DFT results

Compound & Symmetry & Case & Method & E$_{vac}$ − E$_{CBM}$ [eV] \\
\hline
Sn$_3$TeSe$_8$ & - & atomically thin sheet & rVV10 & 5.32 \\
Mg$_2$HgZnS$_4$ & No. 121 & (001) facet, top layer half a layer of HgZn, then 2 S, from the bulk band edges & HSE & 4.15 \\
Cu2ZnO4 & Fd-3m & (111) surface, ending in Cu over Zn, from the bulk band edges & r²SCAN & 3.80 \\
Sr$_3$CaMnO$_6$ & No. 167 & (10$\bar{1}$1) facet, top layer O, then SrCa, from the bulk band edges & r2SCAN+U & 1.04 \\